Compound; Method; Remark; Work of separation (WoS) [J m-2]; Metal–substrate work of adhesion W_a (not exceeding 2σ_metal) [J m-2]; Wetting angle θ [degrees]
film of Au (001) on HfO2 (110) (polar orthorhombic hafnia structure); r²SCAN+rVV10; this method failed a lab check: a work of adhesion's change between two substrates; 1.14; 1.14; 101